crystal, space group, case, method, result
CuLi5S3, P3m1, -, "PBEsol, quasi-harmonic to first order, at constant pressure", molar heat capacity C_p at 300 K using the PBEsol functional 198.0 J/(mol K)
Hf4ZrH5, P42/m, element: H, "a learned potential, harmonic, at constant volume, on a structure that the potential relaxed and DFT didn't", harmonic heat capacity at 298 K by a learned potential 130 J/(mol K)
TbRu2CP, Cmcm, -, "PBEsol, quasi-harmonic to first order, at constant pressure, with the electrons' part, if any", molar heat capacity C_p at 300 K using the PBEsol functional 107.0 J/(mol K)
HgSn7, P6/mmm, -, "r2SCAN, harmonic", upper edge divided by lower edge of the lowest-frequency gap in the r2SCAN phonon spectrum (set to 1 without a gap) 1; zero-point energy (ZPE) calculated with r2SCAN 13.7 meV/atom; vibrational contribution to the entropy at 298 K using the r²SCAN functional 428.0 J/(mol K)
Ni3Tl2S2, R-3m, element: Ni, "PBEsol, harmonic", "PBEsol first phonon gap edge ratio (upper/lower, 1 if gapless) 1.32; zero-point vibrational energy calculated with PBEsol 32.9 meV/atom; S_vib (298 K, PBEsol) 249.9 J/(mol K); PBEsol harmonic phonon heat capacity C_V at 298 K 161.0 J/(mol K); mean vibration frequency ⟨ω⟩ of nickel atoms with the PBEsol functional 171 cm⁻¹; 1D u_rms (Ni, 298 K, PBEsol) 0.099 Å"
Cs2AlF5, P4/mmm, -, "PBEsol, harmonic", "PBEsol first phonon gap edge ratio (upper/lower, 1 if gapless) 1.02; zero-point vibrational energy calculated with PBEsol 45.5 meV/atom; S_vib (298 K, PBEsol) 247.2 J/(mol K); PBEsol harmonic phonon heat capacity C_V at 298 K 172.0 J/(mol K)"
NaGeO(AsO4), C2/c, -, "r2SCAN, harmonic, at constant volume", "constant-volume heat capacity at 298 K (r2SCAN, harmonic approximation) 144.8 J/(mol K)"
Lu2Se3, Fddd, -, "PBEsol, quasi-harmonic to first order, at constant pressure, with the electrons' part, if any", molar heat capacity C_p at 300 K using the PBEsol functional 121.5 J/(mol K)